DFT results

At the r²SCAN+rVV10 level, SrPb2Sn3Te6 (C2/m) shows a calculated band gap of 0.9 eV.